Simulation summary

formula	case	theory	remark	result
monolayer MoS2 on TaSe2	-	r²SCAN+rVV10 with HSE06 band edges	this method failed a lab check: a barrier's change between two contacts, against spectra	electron barrier 1.32 eV; hole barrier 0.754 eV
ZrZn deposited on AlN (000-1)	-	r²SCAN with HSE06 band edges	this method failed its lab check	electron barrier 1.73 eV; hole barrier 3.88 eV
monoclinic NdSe₂ (100) contacted by full-Heusler Co₂FeAl (110)	-	r²SCAN+rVV10 with HSE06 band edges	this method failed a lab check: a barrier's change between two metals on one substrate; 4f levels left out	electron barrier -0.24 eV; hole barrier 0.68 eV
Pm-3m AuZn(110) on Fm-3m SrS(100), fit 2	-	r²SCAN+rVV10 with HSE06 band edges	this method failed a lab check: a barrier's change between two metals on one substrate	electron barrier 1.47 eV; hole barrier 1.94 eV
monoclinic HfO₂ (111) contacted by monoclinic HfTe₃ (001)	-	r²SCAN+rVV10 with HSE06 band edges	this method failed a lab check: a barrier's change between two metals on one substrate	electron barrier 3.29 eV; hole barrier 2.38 eV
zircon-type ZrSiO₄ (100) contacted by hexagonal Hf (10-11)	-	r²SCAN+rVV10 with HSE06 band edges	this method failed a lab check: a barrier's change between two metals on one substrate	electron barrier 1.24 eV; hole barrier 5.25 eV
TiO2-terminated SrTiO₃ (001) with a Rh (111) overlayer	-	r²SCAN+rVV10 with HSE06 band edges	-	electron barrier 0.591 eV
interstitial chlorine segregated at the NiSi(101)/Si(111) interface	1.95×10¹⁴ per cm²	HSE06 hybrid DFT	another sort of site lies lower; a lone dopant may differ; an idealized interface; the same calculation in r2SCAN failed its lab check	electron barrier 0.79 eV; hole barrier 0.37 eV
Pm-3m ScAl3(100) on P4mm BaTiO3(100)	-	r²SCAN+rVV10 with HSE06 band edges	this method failed a lab check: a barrier's change between two metals on one substrate	electron barrier 0.17 eV; hole barrier 3.11 eV
cubic Cu₃TaS₄ (100) contacted by face-centered cubic Pt (100)	-	r²SCAN+rVV10 with HSE06 band edges	this method failed a lab check: a barrier's change between two metals on one substrate	electron barrier 1.38 eV; hole barrier 1.46 eV
cubic ScAuSn (110) contacted by cubic LaMg (110)	-	r²SCAN+rVV10 with HSE06 band edges	this method failed a lab check: a barrier's change between two metals on one substrate	electron barrier 0.26 eV; hole barrier -0.10 eV
ScZn₁₂ deposited on GaN (10-10)	-	r²SCAN with HSE06 band edges	this method failed its lab check	electron barrier 1.11 eV; hole barrier 2.04 eV
tetragonal SnO₂ (110) contacted by trigonal NiTe₂ (0001), coincidence cell 2	-	r²SCAN+rVV10 with HSE06 band edges	this method failed a lab check: a barrier's change between two metals on one substrate	electron barrier -0.323 eV; hole barrier 3.18 eV
Pd₃P deposited on AlN (000-1)	-	r²SCAN with HSE06 band edges	this method failed its lab check	electron barrier 3.27 eV; hole barrier 2.34 eV
Ru₂Si deposited on ZnS (110)	-	r²SCAN with HSE06 band edges	this method failed a lab check: a barrier's change between two contacts on one III–V crystal; this method failed a lab check: a barrier's change between two nitrides or other such compounds on Si or Ge	electron barrier 1.47 eV; hole barrier 1.89 eV
Fm-3m Au(111) on R-3 ZnTiO3(0001)	-	r²SCAN+rVV10 with HSE06 band edges	this method failed a lab check: a barrier's change between two metals on one substrate	electron barrier 2.44 eV; hole barrier 2.32 eV